With scattering in proportion to the density of states in r2SCAN with spin-orbit coupling, we obtain for SrLiSb [Pnma, No. 62] (temperature: 300, doping: 20) a Seebeck coefficient with 10²⁰ electrons per cm³ at 300 K, with scattering in proportion to the density of states of -34 μV/K and a Seebeck coefficient with 10²⁰ holes per cm³ at 300 K, with scattering in proportion to the density of states of 29 μV/K.